Computed values

crystal	space group	theory	result
Ni2Cu2Al	I4/mmm, #139	PBEsol+DMFT	Sommerfeld coefficient γ 6.300 mJ/(mol K²)
Cs2Pd3S4	Fmmm, #69	r2SCAN, harmonic, at constant volume	harmonic heat capacity C_V at 298 K (r2SCAN) 207.9 J/(mol K)
Rb2BaTlAs2	Pmc2_1, #26	r2SCAN+rVV10	energy above the convex hull 8 meV/atom; cohesive energy E_c 2.76 eV per atom; DOS at the Fermi level 0.27 per eV per atom; unenhanced Sommerfeld coefficient γ 3.78 mJ/(mol K²); ρ_calc 5.38 g/cm3; ΔH_f (incl. SOC) -0.707 eV per atom
La2Rh9B6	P6/mmm, #191	r²SCAN	energy above the convex hull 0.0 meV/atom; cohesive energy E_c 6.24 eV per atom; DOS at the Fermi level 0.22 per eV per atom; unenhanced Sommerfeld coefficient γ 8.8 mJ/(mol K²); ρ_calc 8.94 g/cm3
Y2Pt2Zn	Immm	r²SCAN	energy above the convex hull 49 meV/atom; cohesive energy E_c 5.33 eV per atom; DOS at the Fermi level 0.56 per eV per atom; unenhanced Sommerfeld coefficient γ 6.55 mJ/(mol K²); ρ_calc 10.25 g/cm3; ΔH_f (incl. SOC) -1.102 eV per atom
Sr2In3Al	P3m1, #156	r²SCAN	energy above the convex hull 16 meV/atom; cohesive energy E_c 2.92 eV per atom; DOS at the Fermi level 0.10 per eV per atom; unenhanced Sommerfeld coefficient γ 1.44 mJ/(mol K²); ρ_calc 5.28 g/cm3
ScHfPdPt	F-43m	r²SCAN	energy above the convex hull 85 meV/atom; cohesive energy E_c 6.02 eV per atom; DOS at the Fermi level 0.76 per eV per atom; unenhanced Sommerfeld coefficient γ 7.16 mJ/(mol K²); ρ_calc 12.14 g/cm3; ΔH_f (incl. SOC) -0.977 eV per atom
Ti2CN4	Pnma, #62	PET-MAD, harmonic, at constant volume, on a structure that the potential relaxed and DFT didn't	harmonic phonon heat capacity at 298 K calculated with a machine-learned potential 107.8 J/(mol K)